Computed values

Compound & Functional & Remark & Threshold voltage shift [V] & Thickness increase [Å] & (E − E_crystalline oxide) per cation [eV] \\
\hline
amorphous SiO₂/HfO₂ interface modified by an oxide layer of 75 at.% Pr and 25 at.% Be on a cation basis & DFT-r2SCAN & a learned potential made the glass & -0.541 & 2.34 & -0.292 \\
SiO₂/HfO₂ (amorphous, dipole layer: Lu oxide) & DFT-r2SCAN & a learned potential made the glass & -0.252 & 2.47 & 0.138 \\
a-SiO₂/largely crystalline HfO₂ with a dipole layer of mixed oxide, 50% B plus 50% Sc & DFT-r2SCAN & a learned potential made the glass & -0.208 & 2.152 & 0.200 \\